First-principles data

Crystal, Symmetry, Functional, Result
Pt₄HfLa₂Si₃, P-4m2, r2SCAN, unscreened Drude plasma energy 3.19 eV; minimum unscreened plasma energy over polarizations 1.96 eV; lowest bulk plasmon energy 15.19 eV; percentage of solar radiation absorbed by an opaque slab 49 %; VLT (10 nm film) 36 %; spectral extent of optical hyperbolicity 0.00 eV
SrAg2In, Pnma, r2SCAN, unscreened Drude plasma energy 2.90 eV; minimum unscreened plasma energy over polarizations 2.18 eV; lowest bulk plasmon energy 8.90 eV; −Re(ε)/Im(ε) at a wavelength of 633 nm 0.37; percentage of solar radiation absorbed by an opaque slab 36 %; VLT (10 nm film) 24 %
TiCu4Au, F-43m, r2SCAN, unscreened Drude plasma energy 3.57 eV; percentage of solar radiation absorbed by an opaque slab 40 %; VLT (10 nm film) 19 %; interband ε_2 averaged over 800–2500 nm 49
YAu2Ga3, C2/m, r2SCAN, unscreened Drude plasma energy 4.43 eV; minimum unscreened plasma energy over polarizations 3.26 eV; lowest bulk plasmon energy 13.54 eV; −Re(ε)/Im(ε) at a wavelength of 633 nm 0.04; percentage of solar radiation absorbed by an opaque slab 37 %; VLT (10 nm film) 18 %
BaSrGa2Si2, P-3m1, r2SCAN, unscreened Drude plasma energy 3.61 eV; minimum unscreened plasma energy over polarizations 2.52 eV; lowest bulk plasmon energy 12.02 eV; percentage of solar radiation absorbed by an opaque slab 59 %; VLT (10 nm film) 32 %; spectral extent of optical hyperbolicity 0.04 eV
PdIrYLa, F-43m, r2SCAN, unscreened Drude plasma energy 5.05 eV; lowest bulk plasmon energy 11.17 eV; −Re(ε)/Im(ε) at a wavelength of 633 nm 0.06; percentage of solar radiation absorbed by an opaque slab 44 %; VLT (10 nm film) 32 %; interband ε_2 averaged over 800–2500 nm 21
Sc₆P₅Se, C2/m, r2SCAN, unscreened Drude plasma energy 3.54 eV; lowest bulk plasmon energy 0.88 eV; above-plasmon transparency window width 0.06 eV; percentage of solar radiation absorbed by an opaque slab 60 %; VLT (10 nm film) 34 %; spectral extent of optical hyperbolicity 0.00 eV
La4AuIn12, Im-3m, r2SCAN, unscreened Drude plasma energy 3.54 eV; lowest bulk plasmon energy 11.61 eV; −Re(ε)/Im(ε) at a wavelength of 633 nm 0.74; percentage of solar radiation absorbed by an opaque slab 31 %; VLT (10 nm film) 23 %; interband ε_2 averaged over 800–2500 nm 58
Cu₈CaSb₄, I4/m, r2SCAN, unscreened Drude plasma energy 3.76 eV; minimum unscreened plasma energy over polarizations 2.91 eV; lowest bulk plasmon energy 14.29 eV; percentage of solar radiation absorbed by an opaque slab 45 %; VLT (10 nm film) 24 %; spectral extent of optical hyperbolicity 0.00 eV
Y₂LaC₆, C2/m, r2SCAN, unscreened Drude plasma energy 6.10 eV; minimum unscreened plasma energy over polarizations 5.52 eV; lowest bulk plasmon energy 3.22 eV; above-plasmon transparency window width 0.55 eV; −Re(ε)/Im(ε) at a wavelength of 633 nm 6.1; percentage of solar radiation absorbed by an opaque slab 20 %
In₅Pt₆B₂, P-62m, r2SCAN, unscreened Drude plasma energy 4.38 eV; minimum unscreened plasma energy over polarizations 4.17 eV; lowest bulk plasmon energy 13.39 eV; percentage of solar radiation absorbed by an opaque slab 44 %; VLT (10 nm film) 25 %; spectral extent of optical hyperbolicity 0.00 eV
Nb₂TaSi₂, P4/mbm, r2SCAN, unscreened Drude plasma energy 4.12 eV; minimum unscreened plasma energy over polarizations 3.24 eV; lowest bulk plasmon energy 20.71 eV; percentage of solar radiation absorbed by an opaque slab 43 %; VLT (10 nm film) 23 %; spectral extent of optical hyperbolicity 0.00 eV
Y4ScTe5, I4/m, r2SCAN+rVV10, unscreened Drude plasma energy 4.63 eV; minimum unscreened plasma energy over polarizations 4.39 eV; lowest bulk plasmon energy 16.14 eV; −Re(ε)/Im(ε) at a wavelength of 633 nm 0.55; percentage of solar radiation absorbed by an opaque slab 45 %; VLT (10 nm film) 76 %
InZnSr₂, P4/mmm, r2SCAN, unscreened Drude plasma energy 4.70 eV; minimum unscreened plasma energy over polarizations 3.73 eV; lowest bulk plasmon energy 10.09 eV; −Re(ε)/Im(ε) at a wavelength of 633 nm 0.49; percentage of solar radiation absorbed by an opaque slab 34 %; VLT (10 nm film) 34 %
RhCu2Al7, P4/mnc, r2SCAN, unscreened Drude plasma energy 3.50 eV; minimum unscreened plasma energy over polarizations 2.85 eV; lowest bulk plasmon energy 16.86 eV; percentage of solar radiation absorbed by an opaque slab 36 %; VLT (10 nm film) 12 %; spectral extent of optical hyperbolicity 0.00 eV
Rh2Pd, P-3m1, r2SCAN, unscreened Drude plasma energy 7.65 eV; minimum unscreened plasma energy over polarizations 7.03 eV; lowest bulk plasmon energy 8.58 eV; −Re(ε)/Im(ε) at a wavelength of 633 nm 1.2; percentage of solar radiation absorbed by an opaque slab 17 %; VLT (10 nm film) 13 %
Sc5MgNi6, Immm, r2SCAN, unscreened Drude plasma energy 4.89 eV; minimum unscreened plasma energy over polarizations 4.54 eV; lowest bulk plasmon energy 13.39 eV; −Re(ε)/Im(ε) at a wavelength of 633 nm 0.32; percentage of solar radiation absorbed by an opaque slab 38 %; VLT (10 nm film) 48 %